{"formula": "Li2AgSn", "sg": "F-43m", "xc": "r2SCAN", "single-crystal elastic constant C11 [GPa]": 65.0, "single-crystal elastic constant C12 [GPa]": 45.7, "single-crystal elastic constant C44 [GPa]": 48.4}
{"formula": "alpha-alumina", "case": "La dopant on an Al site complexed with a Si dopant on an Al site", "xc": "HSE06", "remark": "some electrons of La_Al–Si_Al(-3) may be the host's own", "(−/3−) transition level above the valence band [eV]": 7.49, "(−/3−) transition level below the conduction band [eV]": 0.61}
{"formula": "rhombohedral Th2H2TeSe2", "sg": "R-3m, no. 166", "xc": "r2SCAN+rVV10", "minimum thorium–hydrogen bond distance d_min [Å]": 2.38, "minimum thorium–selenium bond distance d_min [Å]": 2.90, "minimum hydrogen–tellurium bond distance d_min [Å]": 3.16}
{"formula": "Ba2CoGe", "sg": "R3m", "xc": "PBEsol+DMFT", "maximum dynamically screened moment of a d shell in the paramagnetic state [Bohr magnetons]": 0.420, "max. d-shell μ_inst [Bohr magnetons]": 1.436, "quasiparticle mass enhancement": 1.372}
{"formula": "tetragonal TiAu2", "sg": "I4/mmm, no. 139", "case": "ISPIN = 1", "xc": "r2SCAN", "crystal density [g/cm^3]": 14.55, "E_coh per atom [eV/atom]": 4.27, "DOS at the Fermi level [per eV per atom]": 0.719}
{"formula": "monoclinic PbCd2SeTe2", "sg": "Cm, no. 8", "case": "+0.75% [010] uniaxial strain", "xc": "PBEsol", "wavenumber of the lowest-lying optical phonon at the Brillouin zone centre (negative if imaginary) [cm^-1]": 21.23, "⟨ε∞⟩": 8.668, "n_avg (long-wavelength limit, mean over directions)": 2.944}
{"formula": "tetragonal RuCuAl2", "sg": "P4/mmm, no. 123", "xc": "r2SCAN", "bare conduction-electron plasma energy Ep [eV]": 5.71, "lowest principal unscreened plasma frequency [eV]": 5.02, "lowest plasmon excitation energy [eV]": 20.12, "LSPR quality factor −ε′/ε″ (λ = 633 nm)": 0.24, "fraction of incident sunlight absorbed by an opaque specimen [%]": 44, "visible transmittance T_vis at a film thickness of 10 nm [%]": 33}
{"formula": "triclinic Fe6V12O35", "sg": "P1, no. 1", "xc": "r2SCAN+U", "magnetic moment [μB/atom]": 0.0}
{"formula": "Ta2Ga", "sg": "P42/mnm", "xc": "r2SCAN", "shear modulus G [GPa]": 106, "Young's modulus E [GPa]": 268}
{"formula": "double perovskite La2MgZrO6", "xc": "r2SCAN", "density-of-states mass of conduction electrons [mₑ]": 5.2, "conduction band effective density of states Nc at 300 K [cm^-3]": 3e+20, "energy distance from the lowest conduction band to the next [eV]": 0.01, "hole eff. mass [mₑ]": 4.3, "hole density-of-states effective mass [mₑ]": 8.5, "effective density of states in the valence band at 300 K [cm^-3]": 6.2e+20}
{"formula": "tetragonal YNi2GeP", "sg": "I4mm, no. 107", "xc": "r2SCAN", "Y 4d PDOS at EF (states/eV/Y atom)": 0.43, "Ni 3d PDOS at EF (states/eV/Ni atom)": 0.50, "Ge 4s PDOS at EF (states/eV/Ge atom)": 0.033, "Ge 4p PDOS at EF (states/eV/Ge atom)": 0.29, "P 3p PDOS at EF (states/eV/P atom)": 0.17}
{"formula": "monoclinic CsRbBi2F8", "sg": "C2, no. 5", "xc": "HSE06+BSE", "exciton binding energy (lowest direct state) [eV]": 1.383, "lowest bright exciton energy [eV]": 4.728, "refractive index at 589 nm including excitonic effects": 1.791}
{"formula": "tetragonal Pt2AuZn3", "sg": "P4/mmm, no. 123", "xc": "r2SCAN", "bulk modulus [GPa]": 169}
{"formula": "orthorhombic EuAl2Se2S2", "sg": "Cccm, no. 66", "xc": "HSE06", "theoretical smallest direct gap [eV]": 3.12}
{"formula": "monoclinic HfZrO2S2", "sg": "P2_1, no. 4", "case": "Te dopant on a S site", "xc": "the study of a defect (r2SCAN, against HSE06's band edges)", "defect formation energy at mid-gap under the most favorable growth conditions [eV]": 1.31}
{"formula": "orthorhombic Li2La2Ge3", "sg": "Cmcm, no. 63", "case": "(001) face", "xc": "r2SCAN", "E_vac − EF [eV]": 3.6}
{"formula": "cubic CoPtAl2", "sg": "Fm-3m, no. 225", "xc": "r2SCAN", "bulk modulus [GPa]": 183}
{"formula": "monoclinic Pd3Cu2Au4", "sg": "C2/m, no. 12", "xc": "r2SCAN", "Drude plasma frequency [eV]": 5.93, "root-mean-square Fermi velocity [×10⁵ m/s]": 8.06, "product of resistivity and mean free path [×10⁻¹⁶ Ω m²]": 11.9, "ωp,min [eV]": 5.51, "maximum Drude plasma frequency [eV]": 6.39, "best-axis ρλ [×10⁻¹⁶ Ω m²]": 10.9}
{"formula": "triclinic SrSc2(SeO3)4", "sg": "P-1, no. 2", "case": "O vacancy, site multiplicity 2, Wyckoff letter i, coordinates 0.15, 0.65, 0.9", "xc": "r2SCAN with HSE06 band edges", "remark": "further charges may be stable", "number of unpaired electrons in the +2 charge state": 0.00, "number of unpaired electrons in the +1 charge state": 1, "number of unpaired electrons in the 0 charge state": 0.00}
{"formula": "NaFe3(SO4)2(OH)6", "sg": "C2", "xc": "r2SCAN+U", "r.m.s. amplitude of vibration of hydrogen parallel to the a axis at 298 K [Å]": 0.179, "RMS atomic displacement (H, b axis, 298 K) [Å]": 0.143, "rms vibrational amplitude of hydrogen in the c direction at 298 K [Å]": 0.170, "r.m.s. amplitude of vibration of sulfur parallel to the a axis at 298 K [Å]": 0.072, "RMS atomic displacement (S, b axis, 298 K) [Å]": 0.089, "rms vibrational amplitude of sulfur in the c direction at 298 K [Å]": 0.078}
{"formula": "fluorite-type PtAl2", "sg": "Fm-3m", "xc": "r2SCAN", "phonon contribution to the Helmholtz free energy (T = 50 K) [meV per atom]": 39, "phonon contribution to the Helmholtz free energy (T = 100 K) [meV per atom]": 36, "phonon contribution to the Helmholtz free energy (T = 200 K) [meV per atom]": 20, "phonon contribution to the Helmholtz free energy (T = 298 K) [meV per atom]": -5, "phonon contribution to the Helmholtz free energy (T = 600 K) [meV per atom]": -124, "phonon contribution to the Helmholtz free energy (T = 1000 K) [meV per atom]": -341}
{"formula": "tetragonal IrZnGa2", "sg": "P4_2/mnm, no. 136", "xc": "r2SCAN", "average volume per atom [Å3/atom]": 18}
{"formula": "NaCl-type lanthanum monosulfide", "xc": "revTPSS", "G_iso [GPa]": 40.8, "polycrystalline Young's modulus E [GPa]": 106, "isotropic Poisson ratio ν": 0.293, "c11 [GPa]": 212, "c12 [GPa]": 21.8, "c13 [GPa]": 21.8}
{"formula": "YOBr", "sg": "P4/nmm", "xc": "r2SCAN+rVV10", "density-of-states mass of conduction electrons [mₑ]": 0.71, "conduction band effective density of states Nc at 300 K [cm^-3]": 1.5e+19, "energy distance from the lowest conduction band to the next [eV]": 0.33, "hole eff. mass [mₑ]": 1.7, "hole density-of-states effective mass [mₑ]": 1.8, "effective density of states in the valence band at 300 K [cm^-3]": 5.9e+19}